When Ca2HfSnN4 (calcium hafnium tin nitride) (space group P2/m, no. 10) (temp. 300 K) is calculated with r2SCAN, the percentage ratio of third-order to harmonic forces under classical thermal sampling is 13, the % of heat-carrying phonon scattering from 4ph processes is 9 and the coherences' conductivity κC as a percentage of total lattice thermal conductivity is 4.

When N vacancy in Zr2ON2 (space group P1) (site 1a at 0.49 0.8 0.52) is calculated with r²SCAN with HSE06 band edges (remark: further charges may be stable), the zero-phonon line (ZPL) for hole capture at q = +2 is 1.51 eV and the mean phonon energy of the q → q + 1 hole-capture transition with q = +2 is 49 meV.

When ClH3Mg2O3 (space group Pnma, no. 62) is calculated with r2SCAN, the electron effective mass for density of states calculations is 0.43 m0, the effective conduction band density of states (300 K) is 7.2e+18 cm⁻³, the energy separation to the next conduction band is 1.85 eV, the effective mass of holes is 5.6 m0, the mh* (DOS) is 11 m0 and the Nv at room temperature is 9.1e+20 cm⁻³.

We ran PBEsol on intermetallic Co2Pd6Ni (space group Fmmm, no. 69) ((001) plane strained biaxially by +0.75%) and found that its density of electronic states g(E) within roughly 0.2 eV on either side of the Fermi level is 1.054 states/eV per atom, its spin polarization ratio near the Fermi energy is -65.55 %, its maximum local spin moment is 2.030 μ_B, its strain energy per atom is 1.127 meV per atom and its mean in-plane stress (negative in compression) is 1.766 GPa.

When RaTa8O14 (radium tantalum oxide) (space group Pbam, no. 55) (temperature: 600, bands: hse06, carriers: holes, doping: 19) is calculated with r²SCAN's bands fitted to HSE06's (without spin-orbit coupling), the HSE06 band gap of the band structure used is 1.02 eV.

When the (1 0 0) CaNSbSr2 surface (space group P4/mmm, no. 123) (terminated by a half-occupied layer of SrCaN, with SrSb beneath) is calculated with r²SCAN+rVV10, the Δz of surface Sr (positive away from the slab center) is -0.18 Å, the Δz of surface Ca (positive away from the slab center) is -0.12 Å and the Δz of surface N (positive away from the slab center) is -0.12 Å.

When C14H14N2O4S (space group P-1, no. 2) is calculated with r²SCAN+rVV10, the EFG Vzz (S) is 6.77 ×10²¹ V/m², the EFG asymmetry (S) is 0.13, the abs(CQ) for S is 11.4 MHz and the highest pure quadrupole resonance frequency of sulfur is 5.70 MHz.

We ran GW (G0W0 from r²SCAN) on BaCuScTe3 (barium copper scandium telluride) (space group Cmcm, no. 63) and found that its quasi-particle pole strength at the valence band top is 0.75 and its quasiparticle weight at the conduction band minimum is 0.74.

When Ba4SbPO (space group I4mm) is calculated with r²SCAN+rVV10, the C11 is 66.7 GPa, the C12 is 30.2 GPa, the C13 is 24.2 GPa, the C33 is 68.5 GPa, the C44 is 17.2 GPa and the C66 is 24.2 GPa.

When hole carriers in AsSb2Se2 (space group C2/m, no. 12) is calculated with HSE06+SOC, the 600 K Seebeck coefficient when doped to 1e+18 carriers per cubic centimeter is 21 μV K⁻¹, the 600 K Seebeck coefficient when doped to 1e+19 carriers per cubic centimeter is 249 μV K⁻¹, the 600 K Seebeck coefficient when doped to 1e+20 carriers per cubic centimeter is 125 μV K⁻¹ and the 600 K Seebeck coefficient when doped to 1e+21 carriers per cubic centimeter is 49 μV K⁻¹.

We ran r2SCAN on a neutral Sn vacancy in Zr5BSn3 (space group P63/mcm) (36-atom cell, from the pure elements) and found that its defect formation enthalpy ΔHf is 3.68 eV.

We ran r²SCAN+rVV10 on BaAgScTe3 (space group P21/m) (at 300 K) and found that its lattice thermal conductivity along the a axis is 1.0 W/m·K, its lattice contribution to the b-axis thermal conductivity is 2.0 W/m·K and its c-axis phonon thermal conductivity kph is 1.0 W/m·K.

When AgSbSe3Sn (space group P21/m, no. 11) is calculated with r²SCAN+rVV10, the C46 is -7.3 GPa.

We ran r2SCAN on YMg2MnH8 (yttrium magnesium manganese hydride) (space group P-3m1, no. 164) and found that its ΔE(VB1–VB2) is 0.01 eV.

We ran r²SCAN+D3(BJ) on Ba2CaNbO9SrTa (space group P3m1, no. 156) and found that its electron effective mass is 0.95 m0.

We ran r²SCAN with HSE06 band edges on a native Se interstitial (Se_i) in Cu3PS2Se2 (space group Pmn21, no. 31) (remark: further charges may be stable) and found that its unpaired electron number in the q = +1 state is 1 and its unpaired electron number in the q = 0 state is 0.00.